Ni2AgIn4 (space group R-3m) by LDA -> cell volume V (hexagonal axes) 395.2 Å³, number of atoms in the cell 21
SrCa (space group P4/nmm) by r²SCAN -> volume of the unit cell 198.8 Å³, number of formula units Z 2, volume per atom 49.71 Å³
O5 Ta1 V1 (space group Cc) by r²SCAN -> cell volume V (28 atoms) 401.0 Å³
Al1 Ga3 Ge4 Sr4 (space group P-6m2) by SevenNet-l3i5 (machine-learned potential) -> cell volume 307.8 Å³, number of formula units Z 1
Hg4 S1 Se3 (space group Pmm2) by r²SCAN -> unit cell volume 229.1 Å³, number of formula units Z 1
Mn1 Ni1 Sn4 (space group I422) by GGA-PBEsol -> volume of the conventional unit cell 223.4 Å³, number of atoms in the cell 12
Ag1 Bi1 Cs2 (space group Cmcm) by r2SCAN+rVV10 -> cell volume 680.6 Å³, number of formula units Z 4
LaSO (space group Cmce) by GGA-PBEsol -> unit cell volume (Z = 8) 454.1 Å³